{"formula": "MnAg3Zn4", "sg": "P4/mmm", "xc": "optPBE-vdW", "density of states within about 0.2 eV of the Fermi level [states/eV per atom]": 0.331, "spin polarisation near the Fermi level [%]": -20.00, "largest spin moment on one atom [μB]": 2.684}